Task: estimate the r2SCAN result for glassy NiWB (atomic ratio Ni:W:B = 50:30:20) (remark: a learned potential made the glass; not converged).
Answer: thermopower at 300 K 1.4 μV/K